Calculated properties

Sc2BiTe (R3m, no. 160) | r2SCAN+rVV10 | net spin magnetic moment including spin–orbit interaction 0.64 μB per formula unit
K4CePa3N8 (R-3m, no. 166) | DFT (r2SCAN) | net spin magnetic moment including spin–orbit interaction 0.00 μB per formula unit
Ba4PtSeBr2 (P2/m, no. 10) | r2SCAN+rVV10 | net spin magnetic moment including spin–orbit interaction 1.44 μB per formula unit
Y7IrSe5 (Cmc2_1, no. 36) | r2SCAN+rVV10 | net spin magnetic moment including spin–orbit interaction 0.36 μB per formula unit
Ti3Cu4Sn4 (Immm, no. 71) | DFT (r2SCAN) | net spin magnetic moment including spin–orbit interaction 1.88 μB per formula unit
Ba7Ir12B12 (R-3m) | DFT (r2SCAN) | net spin magnetic moment including spin–orbit interaction 0.90 μB per formula unit
Ba6Bi2PTe (P2_1/c, no. 14) | r2SCAN+rVV10 | net spin magnetic moment including spin–orbit interaction 0.96 μB per formula unit